When Li3P (trilithium phosphide) in P6/mmm is calculated with r²SCAN+D3(BJ), the cell volume (4 atoms) is 77.47 Å³.
When Sn3N4 (tin(IV) nitride) in R-3m is calculated with AM05, the cell volume (hexagonal axes, 21 atoms) is 275.9 Å³.
We ran r²SCAN on orthorhombic cesium lead tribromide in Pnma and found that its cell volume (Z = 4) is 811.0 Å³.
When DyAg7Al5 in Imm2 is calculated with r²SCAN, the cell volume (Z = 2) is 451.9 Å³ and the volume per atom is 17.38 Å³.
When ordered Ca3Sb1.5As0.5 in R-3c is calculated with r²SCAN+rVV10, the cell volume (hexagonal axes, 60 atoms) is 1853 Å³.
We ran PBEsol on Be4SeS3 in P-43m and found that its cell volume is 118.5 Å³ and its number of formula units Z is 1.
When BaSr3V2O8 in Cm is calculated with PBE+U, the cell volume (56 atoms) is 795.8 Å³.
When Cr2Al3Si in Fd-3m is calculated with PBE, the cell volume is 1372 Å³ and the number of formula units Z is 16.